First-principles data

| compound | symmetry | case | theory | remark | result |
|---|---|---|---|---|---|
| Zr4VFe5 | P4/mmm | - | DFT-r2SCAN | - | per-atom electron population of the occupied Zr(4d) states 3.2; centre of gravity of the occupied Zr 4d states with respect to the Fermi energy -2.09 eV; per-atom electron population of the occupied V(3d) states 3.9; centre of gravity of the occupied V 3d states with respect to the Fermi energy -2.11 eV; per-atom electron population of the occupied Fe(3d) states 6.8; centre of gravity of the occupied Fe 3d states with respect to the Fermi energy -2.03 eV |
| Na$_2$BiCO$_7$P | P2$_1$/m, monoclinic | - | DFT-r2SCAN | - | electron effective mass along a 0.40 m_0; electron effective mass along b 1.8 m_0 |
| α′-Ga$_2$S$_3$ | Cc, monoclinic | ε$_{biax}$ = +2.4% in the (001) plane | DFT-HSE06 | - | effective mass of electrons 0.29 m_0 |
| Zn$_2$Co$_2$Cr | I4/mmm, tetragonal | - | DFT-r2SCAN | - | Im ε$_{inter}$ at ħω = 0.5 eV 38; Im ε$_{inter}$ at ħω = 0.75 eV 31; Im ε$_{inter}$ at ħω = 1 eV 29; Im ε$_{inter}$ at ħω = 1.25 eV 27; Im ε$_{inter}$ at ħω = 1.5 eV 22; Im ε$_{inter}$ at ħω = 2 eV 32 |
| Bi$_4$Se$_3$S$_3$ | Pmc2$_1$, orthorhombic | electron carriers | r2SCAN + spin-orbit coupling | The undoped crystal's own electrons and holes change the coefficient by 10 μV/K or more up to 10¹⁸ per cm³ at 900 K, and the second set's often at heavier doping and lower temperature too. Those values hang on the gap, and on giving electrons and holes the same relaxation time. r2SCAN usually makes a gap too narrow. HSE06 gives these bands a gap of 1.11 eV | 900 K Seebeck coefficient when doped to 1e+18 carriers per cubic centimeter -427 uV/K; 900 K Seebeck coefficient when doped to 1e+19 carriers per cubic centimeter -423 uV/K; 900 K Seebeck coefficient when doped to 1e+20 carriers per cubic centimeter -233 uV/K; 900 K Seebeck coefficient when doped to 1e+21 carriers per cubic centimeter -78 uV/K |
| C$_{14}$H$_8$AsF$_8$N$_3$S | C2/c, monoclinic | - | r2SCAN+rVV10 | - | mean C Bader volume 10.1 Å³; mean H Bader volume 5.9 Å³; mean As Bader volume 5.0 Å³; mean N Bader volume 16.3 Å³; mean S Bader volume 16.2 Å³; mean F Bader volume 15.2 Å³ |
| double perovskite WMgBa$_2$O$_6$ | - | electron carriers | HSE06 + spin-orbit coupling | - | 900 K Seebeck coefficient when doped to 1e+18 carriers per cubic centimeter -774 uV/K; 900 K Seebeck coefficient when doped to 1e+19 carriers per cubic centimeter -576 uV/K; 900 K Seebeck coefficient when doped to 1e+20 carriers per cubic centimeter -378 uV/K; 900 K Seebeck coefficient when doped to 1e+21 carriers per cubic centimeter -186 uV/K |
| Ca2Ag5Au4 | Fmmm | - | DFT-r2SCAN | - | ⟨q$_{Bader}$⟩(Ca) 1.49 e; ⟨q$_{Bader}$⟩(Ag) -0.09 e; ⟨q$_{Bader}$⟩(Au) -0.64 e |
| TiZr$_2$O$_6$ | P4$_2$/mnm, tetragonal | - | DFT-r2SCAN | - | m$_e$* (∥ ab) 4.4 m_0; m$_e$* along c 1.9 m_0 |
| Ta$_2$CSi | Pmn2$_1$, orthorhombic | - | BLYP | doubtful: it includes the strain energy of another functional's geometry | ΔH$_f$ -0.28 eV atom⁻¹ |
| Li$_2$GeO$_3$ | Cmc2$_1$, orthorhombic | - | DFT (LDA) | - | compression modulus 81 GPa |
| Li$_2$MnVP$_4$O$_{14}$ | P1, triclinic | - | DFT-HSE06 | - | maximum absolute local magnetic moment on Mn (atomic-sphere integration) 3.35 Bohr magnetons; maximum absolute local magnetic moment on V (atomic-sphere integration) 1.54 Bohr magnetons |
| RbCsBr$_2$Cl$_4$ | R$\bar{3}$m, rhombohedral | (1+1) SL | DFT-HSE06 | - | density 3.194 g/cm3; average nearest-neighbor distance 2.664 Å; lattice constant a 6.299 Å; length of lattice vector c 23.60 Å; average distance from Rb to its 8 nearest neighbors 3.603 Å; average distance from Cs to its 8 nearest neighbors 3.647 Å |
| Zn$_3$TeO$_4$Se$_2$ | P4mm, tetragonal | - | r2SCAN+rVV10 | - | density 5.28 g/cm3; formation energy with respect to competing phases 275 meV/atom; cohesion energy 3.35 eV atom⁻¹; DOS at the Fermi level 0.25 per eV per atom |
| chalcopyrite BeSiAs$_2$ | - | point defect V$_{\mathrm{Si}}$, in the growth limit that most favours this defect | r2SCAN with HSE06 band edges | further charges may be stable | defect formation energy of the -4 charge state for E$_F$ at the valence band edge 8.65 eV |
| Sr$_3$SbBO$_3$ | P6$_3$/mmc, hexagonal | point defect Si$_{\mathrm{B}}$ | r2SCAN with HSE06 band edges | - | zero-phonon transition energy for hole capture by the q = -1 defect 1.66 eV; Franck-Condon shift d$_{FC}$ for capture of a hole by a center of charge -1 0.72 eV; ⟨ħω⟩ (h⁺ capture, initial q = -1) 54 meV; classical barrier for nonradiative hole capture in charge state -1 0.30 eV; vertical emission energy for radiative hole capture by the -1 state 0.93 eV; free-to-bound emission linewidth at 300 K (hole capture in charge state -1) 0.53 eV |